Calculated properties

We ran r2SCAN on the (1 1 1) facet of Ba$_{7}$Ir$_{6}$O$_{19}$ in C2/m (terminated by Ba over O, from the bulk band edges) and found that its surface ionization energy is 2.95 eV. When the (1 0 0) facet of KNi$_{3}$O$_{11}$P$_{3}$ in P2$_{1}$/c is calculated with r2SCAN+U, the surface ionization energy is 7.09 eV.